Simulation summary

Q: What does r2SCAN+rVV10 give for KGeH3 in #160?
A: The formation energy is -0.16 eV per atom.

Q: What does r2SCAN+rVV10 give for ZrVGe in #139?
A: The formation energy is -0.77 eV per atom.

Task: estimate the r2SCAN result for NaBO2 in R-3c.
Answer: formation energy -2.44 eV per atom
In experiments on it, the formation enthalpy is -977 kJ/mol (298 K).

Task: estimate the r2SCAN+rVV10 result for Cs2SnBr2Cl4 in I4/mmm.
Answer: formation energy -1.74 eV per atom

Task: estimate the HSE06 result for CaHfF6 in #163.
Answer: formation energy -4.03 eV per atom

Task: estimate the r2SCAN result for KNO3 in #59.
Answer: formation energy -1.05 eV per atom
When KNO3 (Pnma) is measured, the formation enthalpy is -494.63 kJ/mol, or -1.0253 eV/atom (298.15 K).

Q: What does r2SCAN give for MgRuRhSb in #129?
A: The formation energy is -0.43 eV per atom.

Q: What does r2SCAN+rVV10 give for LiAsH2 in #113?
A: The formation energy is -0.15 eV per atom.

Task: estimate the HSE06 result for ScSbO4 in I41md.
Answer: formation energy -2.39 eV per atom

Q: What does r2SCAN give for Sc5MgCoRu in #8?
A: The formation energy is -0.18 eV per atom.

Q: What does r2SCAN give for BaAu in #221?
A: The formation energy is -0.76 eV per atom.

Task: estimate the PBE result for Hf3W3C5 in #8 (remark: doubtful: it includes the strain energy of another functional's geometry).
Answer: formation energy -0.50 eV per atom

Q: What does PBEsol give for Cd3STe2 in #119?
A: The formation energy is -0.43 eV per atom.

Q: What does r2SCAN give for CmH2 in #225?
A: The formation energy is -0.64 eV per atom.

Q: What does r2SCAN give for MoRuP in Pnma?
A: The formation energy is -0.56 eV per atom.

Task: estimate the r2SCAN result for KPt4P in #12.
Answer: formation energy -0.35 eV per atom

Task: estimate the r2SCAN result for Li2Au in #191.
Answer: formation energy -0.45 eV per atom

Task: estimate the r2SCAN result for LiAlS2 in I-42d.
Answer: formation energy -1.47 eV per atom

Q: What does r2SCAN+rVV10 give for NdLuO2Br2 in #99?
A: The formation energy is -3.17 eV per atom.

Q: What does PBEsol give for Nb2WCN2 in P-6m2?
A: The formation energy is -0.75 eV per atom.

Task: estimate the PBE result for CuAu-type CuInTe2.
Answer: formation energy -0.27 eV per atom
Experimentally, CuInTe2 (I-42d) has a formation enthalpy of -107.1 kJ/mol.

Task: estimate the PBEsol result for HfSc3B8 in P6/mmm.
Answer: formation energy -0.95 eV per atom

Task: estimate the r2SCAN result for SrNiCuAs2 in #119.
Answer: formation energy -0.65 eV per atom

Q: What does r2SCAN give for Th2Si(P2O7)3 in #11 (no spin)?
A: The formation energy is -2.80 eV per atom.

Q: What does r2SCAN give for NaBa2NbO4(O2) in #44?
A: The formation energy is -2.58 eV per atom.

Task: estimate the r2SCAN result for Cs3YAsO3(AsO4) in P3m1.
Answer: formation energy -2.19 eV per atom

Q: What does r2SCAN+rVV10 give for Hf2Zr3Pt3B in #193?
A: The formation energy is -0.94 eV per atom.

Task: estimate the r2SCAN result for Sc2FeAlSi in #12.
Answer: formation energy -0.50 eV per atom

Q: What does r2SCAN give for LiNbO3-type ZnSnO3?
A: The formation energy is -1.74 eV per atom.

Q: What does r2SCAN give for NdCu3Al2 in #65?
A: The formation energy is -0.42 eV per atom.

Task: estimate the r2SCAN result for K2IrBrF5 in #63.
Answer: formation energy -2.18 eV per atom

Task: estimate the r2SCAN+U result for K2ZnMnF6 in P4/mmm.
Answer: formation energy -2.94 eV per atom